PBEsol run on Ge1 Si1 Ta2 Ti2 (P4mm) finished: unit cell volume (6 atoms) = 93.31 Å³
r²SCAN+D4 run on Ir1 Nb2 S7 (C2/m) finished: volume of the conventional unit cell = 750.8 Å³, number of formula units Z = 4
PBE run on Ta1 Te4 (P4/mcc) finished: unit-cell volume = 304.9 Å³, number of formula units Z = 2
PET-OMat-S (machine-learned potential) run on Ba2IrAl (R3m) finished: unit cell volume (hexagonal axes) = 440.8 Å³, number of formula units Z = 3, volume per atom = 36.74 Å³